{"formula": "tetragonal Na₃AgCdOF₄", "sg": "P4mm", "xc": "r2SCAN", "unit cell volume [Å³]": 258.6, "number of atoms in the cell": 20}
{"formula": "tetragonal ordered Sr₀.₅Ca₀.₅La₂CSn", "sg": "I4/mmm", "xc": "HISS", "unit cell volume (20 atoms) [Å³]": 564.2}
{"formula": "rhombohedral Sc₂Pt₈GaSb", "sg": "R3m", "xc": "PBEsol", "unit cell volume (hexagonal axes, Z = 3) [Å³]": 625.1}
{"formula": "tetragonal TaVSe₅", "sg": "I4mm", "xc": "PBEsol", "unit cell volume [Å³]": 507.3, "number of formula units Z": 2}
{"formula": "cubic Ti₄Fe₈Sn₃C", "sg": "Pm3̄m", "xc": "LDA", "unit cell volume [Å³]": 191.9, "number of formula units Z": 1}
{"formula": "trigonal Ga₂AlBP₄", "sg": "P3m1", "xc": "r2SCAN", "unit cell volume (Z = 1) [Å³]": 145.6, "volume per atom [Å³]": 18.20}
{"formula": "orthorhombic Ti₃CN₂", "sg": "Immm", "xc": "r2SCAN", "unit cell volume (12 atoms) [Å³]": 116.2, "volume per atom [Å³]": 9.680}
{"formula": "Sc4TiCo5", "sg": "P4/mmm", "xc": "r2SCAN", "unit cell volume [Å³]": 150.0, "number of atoms in the cell": 10, "volume per atom [Å³]": 15.00}
{"formula": "geikielite (MgTiO3)", "sg": "R-3", "xc": "PET-OMAD-S (machine-learned potential)", "unit cell volume (hexagonal axes) [Å³]": 305.8, "number of atoms in the cell": 30}
{"formula": "rhombohedral K₃SbSe₃", "sg": "R3m", "xc": "r2SCAN", "unit cell volume (hexagonal axes) [Å³]": 709.0, "number of formula units Z": 3, "volume per atom [Å³]": 33.76}
{"formula": "WBS4", "sg": "P21", "xc": "HSE06+D3", "unit cell volume (Z = 8) [Å³]": 882.2}
{"formula": "rhombohedral LaB₃O₆", "sg": "R3̄c", "xc": "r²SCAN+rVV10", "unit cell volume (hexagonal axes, 60 atoms) [Å³]": 687.0}